According to r²SCAN, orthorhombic Sr2RhAuIn4 in Amm2 has a NN Rh–In separation of 2.76 Å, a NN Au–In separation of 2.85 Å, a NN Sr–Rh separation of 3.06 Å and a NN Sr–Au separation of 3.15 Å.
According to r²SCAN+rVV10, triclinic C16H12N2O6Zn in P-1 has a bulk modulus B of 21 GPa.
According to r²SCAN, tetragonal ordered Hf0.5Zr0.5TaSi in I4mm has an a-axis lattice constant of 3.831 Å, a c-axis lattice parameter of 14.65 Å, a mass density of 10.62 g/cc and a nearest-neighbor distance averaged over all atoms of 2.739 Å.
At the PBEsol level, monoclinic Bi2AsSe2 in C2/m shows a theoretical bandgap of 0.0 eV.
At the r²SCAN level, tetragonal CaAgAs in P4/nmm shows an As-site V_zz of 10.9 ×10²¹ V/m², a η_Q(As) of 0.00, a magnitude of the As quadrupole coupling constant of 82.2 MHz and a highest As NQR frequency of 41.1 MHz.
According to r²SCAN, monoclinic CuAuZn3 in P21/m has a free-carrier plasma frequency of 7.03 eV, a √⟨v_F²⟩ of 10.9 ×10⁵ m/s, a figure of merit ρ_0λ of 11.3 ×10⁻¹⁶ Ω m², a lowest free-carrier plasma energy of 6.61 eV, a maximum plasma frequency of 7.31 eV and a best-axis ρλ of 10.4 ×10⁻¹⁶ Ω m².
At the HSE06 level, TlNiVBr6 in C2 shows a maximum absolute local magnetic moment on V (atomic-sphere integration) of 1.84 μB and a maximum absolute local magnetic moment on Ni (atomic-sphere integration) of 1.64 μB.
According to HSE06, tetragonal RbTlGa2F8 in I-4 has a theoretical bandgap of 6.2 eV.